With r²SCAN, we obtain for Ca2BiTaO6 (Cmc21) an upper-bound estimate of the polarization reversal barrier Eb of 293 meV/atom, a polar well depth ΔE per atom (upper bound) of 190 meV/atom, an intrinsic coercive field Ec (upper bound) of 139 MV/cm and a total-energy difference E(nonpolar reference) − E(polar) of 293 meV/atom. Calculations on KCu(CO3)F (Pmc21) with r²SCAN yield an upper-bound estimate of the polarization reversal barrier Eb of 95.3 meV/atom, a polar well depth ΔE per atom (upper bound) of 76.5 meV/atom and a total-energy difference E(nonpolar reference) − E(polar) of 76.5 meV/atom.